crystal, space group, theory, result
YS2, C2/m, PET-OMat-S (machine-learned potential), unit cell volume (12 atoms) 276.9 Å³
LaYTa2O8, P2, r²SCAN, unit cell volume (Z = 1) 156.9 Å³
CuAl2-type Zr2Ni, -, r²SCAN+rVV10, unit cell volume (12 atoms) 217.4 Å³
Y3NiSn2, Pnma, r²SCAN+rVV10, unit cell volume (24 atoms) 604.1 Å³
K3O4F, I4/mmm, PBEsol, unit cell volume (16 atoms) 272.7 Å³; volume per atom 17.04 Å³
KGa2I3Br4, P1, r²SCAN+rVV10, unit cell volume 364.4 Å³; number of atoms in the cell 10; volume per atom 36.44 Å³
Ti8N5, P-4m2, r²SCAN, unit cell volume 150.7 Å³; number of formula units Z 1; volume per atom 11.59 Å³
Cu5Al, F-43m, MS-B86bl, unit cell volume 299.3 Å³; number of formula units Z 4